When ordered LaP0.5Sb0.5 (R-3m) is calculated with GGA-PBEsol, the volume is 30 Å³ per atom. We ran r2SCANh on TiGe2O6 (P42/mnm) and found that its volume is 10 Å³ per atom. We ran GGA-PBEsol on Ba3Hf2SnO9 (P-3m1) and found that its bulk modulus is 164 GPa. We ran HSE on F on O's site in tetragonal YNbO4 (I41/a) and found that its transition level above valence band (+1/0) is 3.98 eV and its transition level below conduction band (+1/0) is 1.48 eV. When MgHf3Ir4 (R-3m) is calculated with r²SCAN, the log moment slope with log volume is 4.59 and the hydrostatic bulk modulus is 201 GPa. We ran r²SCAN on HfSi3 (Cmcm) and found that its density is 6.76 g/cm³, its energy above competing phases is 117 meV/atom, its cohesive energy is 5.40 eV/atom and its states at Fermi level is 0.23 per eV per atom. We ran HSE on Bi substituting for As at the In0.25Ga0.75As/GaAs(001) heterointerface (1.56×10¹⁴/cm²) and found that its segregation energy (from the interior of GaAs) is -0.01 eV, its segregation energy (from the interior of In0.25Ga0.75As) is -0.02 eV, its partition energy (inside In0.25Ga0.75As less inside GaAs) is 0.02 eV and its shift of the band offsets (In0.25Ga0.75As less GaAs) is 0.00 eV. When SrHfNb2O8 (P-3m1) is calculated with r2SCAN+D3(BJ), the formation energy is -3.1 eV per atom. We ran r²SCAN on ordered W0.75Mo0.25 (Cmcm) and found that its interband ε2 (0.5 eV) is 29, its interband ε2 (0.75 eV) is 31, its interband ε2 (1 eV) is 23, its interband ε2 (1.25 eV) is 19, its interband ε2 (1.5 eV) is 20 and its interband ε2 (2 eV) is 25. We ran r2SCAN+rVV10 on the Mössbauer signal from 189Os nuclei in PbOs2O2Cl6 (Immm) and found that its isomer shift against a source of ¹⁸⁹Ir (Os) is 0.92 mm/s. When Mg2SbSe (R-3m) is calculated with r²SCAN, the calculated band gap with spin-orbit coupling is 0.00 eV. We ran r²SCAN on a neutral Te vacancy in Zn4TeSe2S (I-42m) (Te-rich) and found that its formation energy is 3.4 eV. When MnPt5 (Cmmm) is calculated with r²SCAN, the density is 18.90 g/cm³, the energy above competing phases is -5 meV/atom, the cohesive energy is 5.61 eV/atom and the states at Fermi level is 0.79 per eV per atom. When LaMg3 (Fm-3m) is calculated with r²SCAN (remark: metallic, and in good metals electrons carry most of the heat), the electronic thermal conductivity by Wiedemann Franz at 300 K is 37 W/(m K), the bulk over shear modulus is 1.33, the longitudinal sound speed is 4.81 km/s, the transverse sound speed is 2.95 km/s, the mean sound speed is 3.26 km/s, the Debye temperature is 326 K and the minimum lattice thermal conductivity is 0.67 W/(m K). When Sc5Rh6Au (Immm) is calculated with r²SCAN, the nearest neighbours (Sc–Rh) is 2.68 Å and the nearest neighbours (Rh–Au) is 2.82 Å. We ran Boltzmann equation in r2SCAN on LaNdZr2O7 (Imma) (temperature: 300) and found that its mean lattice thermal conductivity at 300 K by the Boltzmann equation in r2SCAN is 1.36 W/(m K), its lattice thermal conductivity in its worst direction at 300 K by the Boltzmann equation in r2SCAN is 1.30 W/(m K), its ratio of the best direction's lattice thermal conductivity to the worst's at 300 K by the Boltzmann equation in r2SCAN is 1.11, its mean width of the phonons, as a share of their frequency, in r2SCAN at 300 K is 8.0 % and its share of the lattice thermal conductivity that is tunnelling between modes in r2SCAN at 300 K is 44 %. We ran r²SCAN on LaNiC (P42/mmc) and found that its volume is 17 Å³ per atom. We ran LDA (VWN) on YUO4 (I41/amd) (remark: doubtful) and found that its density of states within about 0.4 eV of the Fermi level is 0.838 states/eV per atom and its spin polarisation near the Fermi level is 73.64 %. When CrAgAl2 (Pm) is calculated with r²SCAN, the formation energy is 0.0 eV per atom. When V3Mo2Ru (Cmmm) is calculated with r²SCAN, the magnetic moment is 0.0 μB per atom. We ran N12-SX on YMgLaAg (F-43m) and found that its calculated band gap is 0.0 eV. We ran MACE-MPA-0 (machine-learned potential) on Mn2Pd4InP (R-3m) and found that its formation energy is -0.3 eV per atom. When Sc6Ru5Ir (Immm) is calculated with r²SCAN, the elastic constant (C11) is 238 GPa, the elastic constant (C12) is 96.3 GPa, the elastic constant (C13) is 137 GPa, the elastic constant (C22) is 277 GPa, the elastic constant (C23) is 95.9 GPa and the elastic constant (C33) is 238 GPa. When LiSrInF6 (P312) is calculated with r²SCAN, the hole mass (in the ab plane) is 11 m_e and the hole mass (along c) is 19 m_e.